Simulation summary

compound; space group; theory; energy above hull [meV/atom]; cohesive energy [eV/atom]; states at Fermi level [per eV per atom]; unenhanced Sommerfeld coefficient [mJ/(mol K²)]; density [g/cm³]; formation energy with spin-orbit coupling [eV/atom]
HTeSe2; C2/m; r2SCAN+rVV10; 50; 2.52; 0.20; 1.88; 4.89; 0.040
Hf1 Pt9 Ti2; #123; r²SCAN; 9; 6.56; 0.15; 4.3; 18.22; -0.967
Cl3 La6 Pt1 Ru2; #12; r2SCAN+rVV10; 0.0; 5.43; 0.35; 10.0; 6.66; -1.355
Fe2Pd4Pt; Immm; r²SCAN; 108; 4.58; 0.63; 10.43; 11.88; -0.092